Computed values

crystal	space group	system	method	remark	result
Ba-Pt compound Ba2Pt	No. 166	-	r2SCAN+rVV10	-	unscreened plasma energy of free electrons 2.62 eV; lowest plasmon 6.58 eV; plasmonic quality −ε1/ε2 at 633 nm 0.21; sunlight absorbed by an opaque piece 56 %; daylight through a 10 nm film 54 %; width of hyperbolic range 0.00 eV
ReB2-type WB2	-	-	r2SCAN, intrinsic part, bands filled at 300 K	-	spin Hall conductivity in r2SCAN -532 ħ/e S/cm; spin Hall conductivity in r2SCAN with the spin along its own flow 111 ħ/e S/cm
Rh2TeO6	Pnnm	-	Boltzmann equation in r2SCAN+U	-	share of the lattice thermal conductivity that is tunnelling between modes at 300 K by the Boltzmann equation in r2SCAN+U 1.07 %; ratio of the lattice thermal conductivity in r2SCAN+U at 300 K in the best direction to that in the worst 1.49; lattice thermal conductivity in r2SCAN+U at 300 K in the worst direction 27.15 W/(m K); mean width of the phonons, as a share of their frequency, in r2SCAN+U at 300 K 0.7 %; mean lattice thermal conductivity at 300 K by the Boltzmann equation in r2SCAN+U 33.17 W/(m K)
FeMoO4	P2/c	-	a test of r2SCAN+U's magnetic order (no splitting calculated)	not an altermagnet	mean altermagnetic splitting in HSE06 0.000 eV
LaCN2F	No. 63	vacancy on the N sublattice, in equilibrium with the phases into which the crystal would decompose	r2SCAN with HSE06 band edges	-	formation energy with Fermi level at valence band top (charge +1) -1.23 eV; formation energy with Fermi level at valence band top (charge 0) 2.08 eV; formation energy with Fermi level at valence band top (charge -1) 5.59 eV; formation energy with Fermi level at valence band top (charge -2) 9.14 eV; formation energy with Fermi level at valence band top (charge -3) 13.14 eV
mercury beryllium telluride Hg2BeTe3	No. 36	N at the Te position, site 4a at 0 0.37 0.84, in the growth that favours it most	r2SCAN+rVV10 with HSE06 band edges	-	formation energy with Fermi level at valence band top (charge +1) 4.12 eV; formation energy with Fermi level at valence band top (charge 0) 3.73 eV; formation energy with Fermi level at valence band top (charge -1) 3.75 eV
chalcopyrite BeSiN2	-	N self-interstitial	r2SCAN with HSE06 band edges	further charges may be stable	unpaired electrons (charge +3) 0.00; unpaired electrons (charge +2) 1; unpaired electrons (charge +1) 2; unpaired electrons (charge 0) 1; unpaired electrons (charge -1) 0.00
Mg5Hg3S7Se	No. 156	+1% biaxial strain in the (0001) plane	rSCAN	-	hole mass (harmonic mean over directions) 0.444 m_e